At the SCAN+rVV10 level, HfP2O6F2 (No. 164) shows a unit cell volume of 144.3 Å³ and a number of formula units Z of 1. At the MACE-MPA-0 (machine-learned potential) level, NaS2 (sodium tetrasulfide) (No. 122) shows a unit cell volume (48 atoms) of 1145 Å³ and a volume per atom of 23.85 Å³. According to DFT-LDA, Sr2TiBiO6 (No. 123) has a unit cell volume of 134.4 Å³, a number of atoms in the cell of 10 and a volume per atom of 13.44 Å³. At the r2SCAN meta-GGA level, Ba2H3NS6 (P-62m) shows a unit cell volume (Z = 1) of 262.3 Å³. At the r2SCAN meta-GGA level, Ca3PdGe3 (No. 63) shows a unit cell volume (28 atoms) of 628.9 Å³ and a volume per atom of 22.46 Å³. According to r2SCAN+rVV10, Cu2MoI2Cl3 (Amm2) has a unit cell volume (Z = 4) of 825.0 Å³. According to SevenNet-0 (machine-learned potential), NbTiSiGe (No. 6) has a unit cell volume of 126.9 Å³ and a number of formula units Z of 2. According to DFT-LDA, PtIn2 (Fm-3m) has a unit cell volume of 253.4 Å³, a number of formula units Z of 4 and a volume per atom of 21.12 Å³.